Computed values

Task: estimate the DFT-r2SCAN result for a (0001) slab of HfNb₂C₃ in P3̄m1, trigonal (half a layer of Hf termination above C).
Answer: average surface stress (f_xx + f_yy)/2 (positive in tension) 1.3 N/m

Task: estimate the r²SCAN+U result for a (100) slab of K₃Co₂F₇ in C2, monoclinic (F termination above K).
Answer: average surface stress (f_xx + f_yy)/2 (positive in tension) 0.3 N/m